Calculated properties

intermetallic Cr8Rh (I4/mmm) was studied in PBEsol+DMFT at 600 K with a fixed double counting, paramagnetic, where its paramagnet's gap by DMFT equals 0.0 eV, its mass enhancement by DMFT equals 1.52, its electronic heat capacity coefficient γ by DMFT, per formula unit equals 52.1 mJ/(mol K²), its largest instantaneous local moment along one axis by DMFT equals 2.19 μB and its paramagnet's largest lasting local moment along one axis by DMFT equals 0.64 μB. titanium niobium sulfide (TiNb4S8) (R3m) (double counting: fixed, bands: pbesol, kelvin: 600) was studied in PBEsol+DMFT at 600 K with a fixed double counting, paramagnetic, where its paramagnet's gap by DMFT equals 0.0 eV, its mass enhancement by DMFT equals 1.21, its electronic heat capacity coefficient γ by DMFT, per formula unit equals 3.8 mJ/(mol K²), its paramagnet's largest lasting local moment along one axis by DMFT equals 0.20 μB and its largest instantaneous local moment along one axis by DMFT equals 1.67 μB. Within PBEsol+DMFT at 600 K with a fixed double counting, paramagnetic, Ni2MnGa (I4/mmm) is found to have a paramagnet's gap by DMFT of 0.0 eV, a largest instantaneous local moment along one axis by DMFT of 3.63 μB and a paramagnet's largest lasting local moment along one axis by DMFT of 3.46 μB. Measurements on Ni2MnGa (phase not stated) find a band gap of 0 eV (metallic, no gap). technetium manganese carbide (Tc3Mn2C) (P4_132) (double counting: fixed, bands: r2scan, kelvin: 600) was studied in r2SCAN+DMFT at 600 K with a fixed double counting, paramagnetic, where its paramagnet's gap by DMFT equals 0.0 eV, its lasting local moment by DMFT equals 1.31 μB and its instantaneous local moment by DMFT equals 2.5 μB. Within PBEsol+DMFT at 600 K with a fixed double counting, paramagnetic, Fe3Si4B (I4/mcm) (double counting: fixed, bands: pbesol, kelvin: 600) is found to have a paramagnet's gap by DMFT of 0.0 eV, a mass enhancement by DMFT of 1.38, an electronic heat capacity coefficient γ by DMFT, per formula unit of 20.5 mJ/(mol K²), a paramagnet's largest lasting local moment along one axis by DMFT of 0.28 μB and a largest instantaneous local moment along one axis by DMFT of 1.67 μB. Within PBEsol+DMFT at 600 K with a fixed double counting, paramagnetic, Ti3Zn2Ga (P4/mmm) (double counting: fixed, bands: pbesol, kelvin: 600) is found to have a paramagnet's gap by DMFT of 0.0 eV, a mass enhancement by DMFT of 1.46, an electronic heat capacity coefficient γ by DMFT, per formula unit of 21.0 mJ/(mol K²), a lasting local moment by DMFT of 0.48 μB and an instantaneous local moment by DMFT of 1.765 μB. technetium manganese boride (TcMn2B) (I-4) (u: 5.0, double counting: fixed, bands: pbesol, kelvin: 600) was studied in PBEsol+DMFT at 600 K with U = 5 eV and a fixed double counting, paramagnetic, where its paramagnet's gap by DMFT equals 0.0 eV, its mass enhancement by DMFT equals 1.95, its electronic heat capacity coefficient γ by DMFT, per formula unit equals 20.4 mJ/(mol K²), its paramagnet's largest lasting local moment along one axis by DMFT equals 1.03 μB and its largest instantaneous local moment along one axis by DMFT equals 2.29 μB. vanadium technetium germanide (VTc2Ge) (Fm-3m) was studied in r2SCAN+DMFT at 600 K with a fixed double counting, paramagnetic, where its paramagnet's gap by DMFT equals 0.0 eV, its mass enhancement by DMFT equals 1.14, its electronic heat capacity coefficient γ by DMFT, per formula unit equals 4.8 mJ/(mol K²), its instantaneous local moment by DMFT equals 1.665 μB and its lasting local moment by DMFT equals 0.07 μB. titanium telluride (Ti5Te6) (C2/c) (double counting: fixed, bands: r2scan, kelvin: 600) was studied in r2SCAN+DMFT at 600 K with a fixed double counting, paramagnetic, where its paramagnet's gap by DMFT equals 0.0 eV, its paramagnet's largest lasting local moment along one axis by DMFT equals 0.79 μB and its largest instantaneous local moment along one axis by DMFT equals 1.74 μB. intermetallic Mn2VGa (Fm-3m) was studied in PBEsol+DMFT at 600 K with a fixed double counting, paramagnetic, where its paramagnet's gap by DMFT equals 0.0 eV, its mass enhancement by DMFT equals 3.26, its electronic heat capacity coefficient γ by DMFT, per formula unit equals 44.9 mJ/(mol K²), its largest instantaneous local moment along one axis by DMFT equals 2.61 μB and its paramagnet's largest lasting local moment along one axis by DMFT equals 1.69 μB. Mn2TiAl (Fm-3m) (double counting: fixed, bands: pbesol, kelvin: 600) was studied in PBEsol+DMFT at 600 K with a fixed double counting, paramagnetic, where its paramagnet's gap by DMFT equals 0.0 eV, its mass enhancement by DMFT equals 3.52, its electronic heat capacity coefficient γ by DMFT, per formula unit equals 61.9 mJ/(mol K²), its paramagnet's largest lasting local moment along one axis by DMFT equals 1.81 μB and its largest instantaneous local moment along one axis by DMFT equals 2.60 μB.